DFT results

[r2SCAN+rVV10 with the gap of HSE06, with independent particles] AgCuHgSiS4 [No. 7]: extinction coefficient k of the film at 248 nm = 1.22, optical constant n of the film at a wavelength of 248 nm = 3.00